monoclinic In4Mg2Y3 (C2/m, no. 12)
functional: DFT-r2SCAN
formation energy: -0.5 eV per atom

trigonal Sn2NbS2Se4 (P3m1, no. 156)
functional: DFT-PBEsol
remark: doubtful: it includes the strain energy of another functional's geometry
formation energy: -0.5 eV per atom

monoclinic BiK2O3 (C2/m, no. 12)
functional: DFT-r2SCAN
formation energy: -1.4 eV per atom

trigonal FeSrKF6 (P312, no. 149)
functional: r2SCAN+U
formation energy: -3.2 eV per atom